ordered Hf0.5Zr0.5O2 [#7], Sr_{Hf}-Mg_{Hf} pair, alloy in an ordered configuration; DFT-r2SCAN (remark: the host may rearrange around Mg_Hf–Sr_Hf(+1)); charge-state transition level (+/0) referenced to the VBM 0.10 eV
CaLaIrCu [#38]; DFT-HSE06; density of states within about 0.2 eV of the Fermi energy 0.472 states/eV per atom; avg. Fermi velocity v_F 4.880 10⁵ m/s; Hill shear modulus 28.46 GPa; VRH-averaged elastic modulus E 74.03 GPa; Poisson's ratio from the Hill-averaged bulk and shear moduli 0.301; aggregate compressional wave velocity V_P 3.631 km s⁻¹
Se2S [#5], N_{S}, at the allowed chemical potentials that minimize its formation energy; r2SCAN+rVV10 with HSE06 band edges; formation energy (E_F = E_g/2) 3.24 eV
LaY2N3 [C2/m], holes; HSE06 with spin–orbit coupling; (S²σ/τ)_max at room temperature subject to abs(S) ≥ 100 μV/K 29 ×10¹⁰ W/(m K² s)
defect chalcopyrite HgIn2Te4; r2SCAN shifted to the HSE06 gap with spin–orbit coupling; static refractive index n(0) 3.10; electronic dielectric constant 9.63; index of refraction at 589 nm 3.97; zero-frequency electronic birefringence Δn(0) 0.031; birefringence (λ = 589 nm) 0.087; direct absorption edge (α = 1 μm⁻¹) 1.21 eV [measured: HgIn2Te4 (defect stannite, I-42m): electronic permittivity 8.57 (single crystal, in the basal plane, 300 K, infrared reflectivity)]
Mg7Au2In [#139], neutral V_{In}, 50-atom cell, chemical potentials of the pure elements; DFT-PBEsol; E_form 1.5 eV
C20H24N2O6 [P-1]; r2SCAN+rVV10; average volume per atom 8 Å³ per atom
CsPb3Cl7 [#12]; r2SCAN+rVV10; nearest-neighbour bond length d(Pb–Cl) 2.85 Å; nearest-neighbour bond length d(Cs–Cl) 3.33 Å
Y2IrZnC [P4/mmm]; DFT-r2SCAN; density of states at the Fermi level 0.55 per eV per atom
MgGaAlTe4 [#82]; r2SCAN+rVV10; Mg RMS displacement per axis at 298 K 0.132 Å; Ga RMS displacement per axis at 298 K 0.116 Å; Al RMS displacement per axis at 298 K 0.120 Å; Te RMS displacement per axis at 298 K 0.118 Å
ReAlSi [P4/nmm]; r2SCAN shifted to the HSE06 gap with spin–orbit coupling; static refractive index n(0) 3.98; electronic dielectric constant 15.8; index of refraction at 589 nm 4.40; zero-frequency electronic birefringence Δn(0) 0.227; birefringence (λ = 589 nm) 0.481; direct absorption edge (α = 1 μm⁻¹) 1.43 eV
Cd2ZnTe3 [#9]; r2SCAN and r2SCAN+rVV10 (remark: signs depend on the cell's orientation); electronic contribution to the Pockels coefficient r33 -5.02 pm/V; electronic contribution to the Pockels coefficient r11 3.62 pm/V; electronic contribution to the Pockels coefficient r21 -3.56 pm/V; electronic contribution to the Pockels coefficient r62 -3.58 pm/V; electronic contribution to the Pockels coefficient r23 2.53 pm/V; electronic contribution to the Pockels coefficient r42 2.57 pm/V
PdAu3Zn2 [C2/m]; DFT-r2SCAN; total DOS at the Fermi energy calculated with SOC 0.29 per eV per atom
IrB [#129]; DFT-HSE06; average volume per atom 11 Å³ per atom
In3PSb2 [#156]; PBEsol+SOC; density of states within about 0.2 eV of the Fermi energy 0.050 states/eV per atom
Nd5Ir3 [#130]; DFT-r2SCAN; average volume per atom 26 Å³ per atom
BaPt2S3 [#92], S_{i}; DD-RSH-CAM; charge-state transition level (+/0) referenced to the VBM 0.23 eV; charge-state transition level (+/0) under the CBM 2.26 eV
C(0001) (P6_3/mmc)/WTe2(001) (Pmn2_1); r2SCAN+rVV10; work of separation (WoS) 0.317 J/m^2; shortest nearest-neighbor distance across the interface 3.53 Å; interfacial contact potential -0.330 eV
HgBeTe2 [#26]; r2SCAN+rVV10; bulk modulus divided by modulus of rigidity 2.18; longitudinal elastic wave velocity (v_l) 3.44 km s⁻¹; transverse sound velocity 1.83 km s⁻¹; average speed of sound 2.05 km s⁻¹; Debye temperature (Θ_D) 201 K; κ_L,min 0.43 W/(m·K)
Pd2TiGe [I4/mmm]; DFT-r2SCAN; principal component of the electric field gradient at the palladium site 2.91 ×10²¹ V/m²; palladium electric field gradient (EFG) asymmetry parameter 0.00; modulus of the palladium nuclear quadrupole coupling e²Qq/h 46.5 MHz; highest nuclear quadrupole resonance frequency of palladium 13.9 MHz; principal component of the electric field gradient at the titanium site 3.33 ×10²¹ V/m²; titanium electric field gradient (EFG) asymmetry parameter 0.00
MgSb2F12 [#5]; r2SCAN+rVV10; bulk modulus divided by modulus of rigidity 1.49; longitudinal elastic wave velocity (v_l) 3.48 km s⁻¹; transverse sound velocity 2.08 km s⁻¹; average speed of sound 2.30 km s⁻¹; Debye temperature (Θ_D) 294 K; κ_L,min 0.78 W/(m·K)
C9H9BrO [P21/c]; r2SCAN+rVV10; principal component of the electric field gradient at the oxygen site -16.0 ×10²¹ V/m²; oxygen electric field gradient (EFG) asymmetry parameter 0.93; modulus of the oxygen nuclear quadrupole coupling e²Qq/h 9.88 MHz; highest nuclear quadrupole resonance frequency of oxygen 2.64 MHz; principal component of the electric field gradient at the bromine site 68.9 ×10²¹ V/m²; bromine electric field gradient (EFG) asymmetry parameter 0.04
Cu9Ga2Ge [P4/mmm]; DFT-r2SCAN; mean net atomic charge of Cu from Bader analysis -0.04 e; mean net atomic charge of Ga from Bader analysis 0.24 e; mean net atomic charge of Ge from Bader analysis -0.12 e
La6Rh2O [#14]; DFT-r2SCAN; mean net atomic charge of La from Bader analysis 0.92 e; mean net atomic charge of Rh from Bader analysis -2.03 e; mean net atomic charge of O from Bader analysis -1.44 e